Calculated properties

- ordered RhSn0.25Si0.75 (Pm): r2SCAN ΔEf -0.68 eV per atom
- Hf2V2C3 (C2/m): r2SCAN abs. cross section per particle volume (small sphere in water, 400–700 nm) 15 μm²/μm³, abs. cross section per particle volume (small sphere in water, 700–1350 nm) 5.1 μm²/μm³
- FeGaF6 (R-3): r2SCAN+U total magnetic moment per atom 0.00 Bohr magnetons per atom
- Ca3LaHfTaO9 (P2_1/c): r2SCAN ρ_calc 6.31 g/cm3, signed distance to the hull of all other phases (positive above) 33 meV per atom, cohesive energy (E_coh) 6.83 eV per atom
- Na2CaHgSb2 (Pmc2_1): r2SCAN shifted to the HSE06 gap+SOC calculated absorption threshold measured from the band-gap energy 0.04 eV, direct optical absorption onset E_onset at 10 μm⁻¹ 1.65 eV, 589 nm absorption coefficient due to k-conserving transitions 33 per μm, limiting efficiency of a 0.5-micrometre-thick solar cell based on the direct absorption spectrum 5.4 %
- HfGeO4 (I-4m2): HSE06 ρ_calc 7.136 g/cm3, mean distance to the closest neighbouring atom 1.919 Å, cell length a 3.815 Å, cell length c 10.07 Å, mean bond length between the Hf site and its 6 nearest neighbours 2.061 Å
- double perovskite NaLa2IrO6 (0 1 0) surface, top layer O, then O and La: r2SCAN surface energy γ 1.20 J/m2
- Mg2ZnTe3 (Cc), hole carriers: r2SCAN+SOC peak thermoelectric power factor per relaxation time at room temperature 7.3 ×10¹⁰ W/(m K² s), peak thermoelectric power factor per relaxation time at 600 K 20 ×10¹⁰ W/(m K² s), peak thermoelectric power factor per relaxation time at 900 K 33 ×10¹⁰ W/(m K² s)
- Cmcm ZrSi2(010) on Pbca HfO2(010): r2SCAN+rVV10 smallest cross-interface atomic separation 2.09 Å, interfacial dipole 0.40 eV
- CoAg6Al (P4/mmm), (001) plane strained biaxially by +2.25%: MACE-MPA-0 (machine-learned potential) strain energy per atom 4.029 meV per atom, average in-plane normal stress (+ tensile, − compressive) 1.562 GPa
- Cs2ZrBr2F4 (I4/mmm): r2SCAN+SOC valence-band spin-splitting energy 0.00 meV, valence-band linear Rashba/Dresselhaus spin-splitting coefficient 0.00 eV Å, energy separation of the spin-split conduction bands 0.00 meV, spin-splitting parameter α of the conduction band 0.00 eV Å
- RhSbAs (P2_1/c): r2SCAN hull distance 0.0 meV per atom, cohesive energy (E_coh) 4.18 eV per atom, ρ_calc 8.41 g/cm3, SOC-corrected formation energy -0.558 eV per atom; vs measured: density 8.55 g/cm³ (arsenopyrite, 298 K)
- Y6RhBi2 (P-62m): r2SCAN+rVV10 D(EF) with spin-orbit interaction 0.53 per eV per atom
- ordered W0.5Mo0.5Se1.5S0.5 (P3m1): r2SCAN+rVV10 hull distance 26 meV per atom, cohesive energy (E_coh) 5.00 eV per atom, ρ_calc 7.60 g/cm3, SOC-corrected formation energy -0.721 eV per atom
- InSbS3 (Pnma), hole carriers: r2SCAN+SOC Seebeck coefficient S at T = 900 K and doping concentration 1e+18 cm⁻³ 798 μV/K, Seebeck coefficient S at T = 900 K and doping concentration 1e+19 cm⁻³ 600 μV/K, Seebeck coefficient S at T = 900 K and doping concentration 1e+20 cm⁻³ 402 μV/K, Seebeck coefficient S at T = 900 K and doping concentration 1e+21 cm⁻³ 206 μV/K
- Ca2SnO4 (I4/mmm), under 16 GPa pressure: WC VRH shear modulus G 84.14 GPa, Young's modulus (Voigt–Reuss–Hill average) 220.8 GPa, elastic constant C11 375.3 GPa, elastic constant C12 77.81 GPa, elastic constant C13 122.5 GPa